DFT results

DFT-r2SCAN predicts that MnNiAl2 [I4/mmm] has a unit cell volume of 101.9 Å³ and a number of atoms in the cell of 8. r²SCAN+rVV10 gives RbInTe₂ [I4/mcm] a cell volume V (16 atoms) of 574.6 Å³ and a volume per atom of 35.91 Å³. r²SCAN+U predicts that LiAgPuBr₆ [P3̄1c] has a unit cell volume (Z = 2) of 529.9 Å³. rVV10 predicts that BaSbTe₂F [C2/m] has a unit-cell volume of 641.8 Å³ and a number of formula units Z of 4.